DFT results

Calculations on tetragonal YHg$_{2}$Al$_{2}$ in I4/mmm with HSE06 yield an elastic stiffness c33 of 170.8 GPa, an elastic stiffness c44 of 47.48 GPa, a Voigt-Reuss-Hill Poisson ratio ν$_{VRH}$ of 0.272, a v$_{L}$ (polycrystal) of 4.148 km/s, a shear sound speed (polycrystalline) of 2.323 km/s and an elastic-constant Debye temperature T$_{D}$ of 277.5 K.
With r2SCAN, we obtain for the (012) surface of Cs2CdGe4 in Fddd a γ$_{surf}$ of 0.15 J/m².
With r2SCAN, we obtain for trigonal NaMoTeO$_{6}$ in P$\bar{3}$1c an electron effective mass of 3.80 m0.
Calculations on orthorhombic Ca$_{23}$CdZr$_{4}$O$_{32}$ in Cmmm with r2SCAN0 yield a crystallographic density D$_{x}$ of 3.70 g/cc and an energy relative to competing phases of 19 meV atom⁻¹.